{"compound": "cubic SnRb₂I₆", "method": "GGA-PBEsol", "cell volume V [Å³]": 1509, "number of atoms in the cell": 36}
{"compound": "ZnCdS₂", "space_group": "R3m", "method": "PBE+D3(BJ)", "cell volume V (hexagonal axes) [Å³]": 264.8, "number of formula units Z": 3}
{"compound": "KNi2Si2", "space_group": "I4/mmm", "method": "GGA-PBE", "cell volume V (10 atoms) [Å³]": 194.3}
{"compound": "AlIn₃GaN₅", "space_group": "Imm2", "method": "GGA-PBEsol", "cell volume V [Å³]": 270.1, "number of formula units Z": 2}
{"compound": "VSnCl₆", "space_group": "P3̄1c", "method": "r²SCAN+U+rVV10", "cell volume V [Å³]": 399.2, "number of atoms in the cell": 16}
{"compound": "GaAl₂InAs₂Sb₂", "space_group": "P1", "method": "HSE", "cell volume V [Å³]": 217.2, "number of formula units Z": 1, "volume per atom [Å³]": 27.15}
{"compound": "Al₂NP", "space_group": "P3m1", "method": "MACE-MPA-0+D3(BJ) (machine-learned potential)", "cell volume V [Å³]": 59.16, "number of formula units Z": 1, "volume per atom [Å³]": 14.79}
{"compound": "PdP₃", "space_group": "Im3̄", "method": "r²SCAN", "cell volume V (Z = 8) [Å³]": 547.5, "volume per atom [Å³]": 17.11}
{"compound": "HfGeO4", "space_group": "I41/amd", "method": "MACE-MPA-0 (machine-learned potential)", "cell volume V [Å³]": 284.6, "number of formula units Z": 4, "volume per atom [Å³]": 11.86}
{"compound": "InMg₂Rh₃", "space_group": "P4/mmm", "method": "HSEsol", "cell volume V [Å³]": 89.14, "number of atoms in the cell": 6, "volume per atom [Å³]": 14.86}
{"compound": "ScPdSn", "space_group": "F-43m", "method": "mBEEF", "cell volume V [Å³]": 257.5, "number of formula units Z": 4}
{"compound": "WSi", "space_group": "P2₁3", "method": "PET-MAD-S 1.6 (machine-learned potential)", "cell volume V [Å³]": 113.5, "number of formula units Z": 4}
{"compound": "ZnTl₂F₄", "space_group": "I4/mmm", "method": "GGA-PBEsol", "cell volume V [Å³]": 231.4, "number of formula units Z": 2}
{"compound": "TaAgF₆", "space_group": "Fm3̄m", "method": "r²SCAN", "cell volume V (32 atoms) [Å³]": 659.8}
{"compound": "millerite (NiS)", "space_group": "R3m", "method": "SevenNet-l3i5 (machine-learned potential)", "cell volume V (hexagonal axes, Z = 9) [Å³]": 248.2}
{"compound": "CrDy₂Ge₂", "space_group": "C2/m", "method": "GGA-PBE", "cell volume V (20 atoms) [Å³]": 421.2}